compound & space group & system & method & remark & result \\
\hline
K2SnAs2Se6 & P-3 & - & r2SCAN+rVV10 & - & average volume per atom 28.7 Å^3/atom \\
amorphous Si$_{0.58}$Y$_{0.37}$Al$_{0.05}$O$_{0.822}$N$_{0.646}$ & - & - & r2SCAN+rVV10 & a learned potential made the glass; this method failed its lab check; its conductivities tend to be low & vibrational thermal conductivity at 100 K in the Allen–Feldman model 0.402 W/(m K); vibrational thermal conductivity at 150 K in the Allen–Feldman model 0.572 W/(m K); vibrational thermal conductivity at 200 K in the Allen–Feldman model 0.696 W/(m K); vibrational thermal conductivity at 250 K in the Allen–Feldman model 0.786 W/(m K); vibrational thermal conductivity at 400 K in the Allen–Feldman model 0.944 W/(m K); vibrational thermal conductivity at 500 K in the Allen–Feldman model 0.998 W/(m K) \\
SrGaPO & P6$_{3}$mc & at 300 K & r2SCAN meta-GGA & - & κ$_{ph}$ 11 W/(m K); monoisotopic lattice thermal conductivity 11 W/(m K); κ$_{ph}$ with boundary scattering for 100 nm grains 6.5 W/(m K); lattice component of thermal diffusivity 5.8 mm²/s; isochoric heat capacity Cv 1.84 MJ/(m³ K); specific-heat-weighted anharmonic phonon linewidth in percent of frequency 0.98 \\
YRhAl$_{5}$ & P4/mmm & - & r2SCAN meta-GGA & - & C$_{11}$ 208 GPa; C$_{12}$ 38.9 GPa; C$_{13}$ 52.7 GPa; C$_{33}$ 211 GPa; C$_{44}$ 74.6 GPa; C$_{66}$ 56.9 GPa \\
La$_{2}$PdIn$_{8}$ & P4/mmm & - & r2SCAN meta-GGA & - & DOS at the Fermi level 0.43 per eV per atom \\
Mn$_{2}$GaGe & I4mm & - & HSE12s & doubtful: it relaxed to a cell whose proportions differ from the given one's by over 8% & mean density of states in a window of roughly ±0.2 eV centred on E$_{F}$ 0.331 states/eV per atom; spin polarization near E$_{F}$ -20.23 %; maximum atom-resolved spin moment 4.430 μ_B \\
Ca2YZn9 & R-3m & - & r2SCAN meta-GGA & - & 400–700 nm absorption cross section per volume of a sphere in water in the small-particle limit 21 μm²/μm³; 700–1350 nm absorption cross section per volume of a sphere in water in the small-particle limit 3.7 μm²/μm³ \\
La$_{2}$RuP & Amm2 & - & r2SCAN meta-GGA & - & imaginary part of the interband dielectric function at 3 eV 11; imaginary part of the interband dielectric function at 5 eV 8.6 \\